First-principles data

* tetragonal Cu16MnFe7Sn8Se32 (I-42m): r2SCAN magnetic moment 0.00 μB per formula unit
* Eu2O2(SO4) (C2/c): HSE06 magnetic moment 12.00 μB per formula unit
* cubic FeCoRuSi (F-43m): r2SCAN magnetic moment 4.99 μB per formula unit
* PtTl2 (I4/mcm): r2SCAN+rVV10 magnetic moment 0.00 μB per formula unit
* tetragonal Li2Ag8Be5Ge4SiS20 (I-4): HSE06 magnetic moment 0.00 μB per formula unit
* L12 ScRh3: r2SCAN magnetic moment 0.00 μB per formula unit
* LaY4 (Cmmm): r2SCAN magnetic moment 0.00 μB per formula unit
* tetragonal CaY2PN4F (I4/mcm): r2SCAN magnetic moment 0.00 μB per formula unit